{"compound": "HfTiBS", "space_group": "#164", "method": "r2SCAN+SOC", "unit cell volume [Å³]": 116.7, "number of atoms in the cell": 8}
{"compound": "indium tantalum oxide (InTaO₄)", "space_group": "#65", "method": "PET-MAD-S 1.6 (machine-learned potential)", "unit cell volume [Å³]": 147.5, "number of atoms in the cell": 12}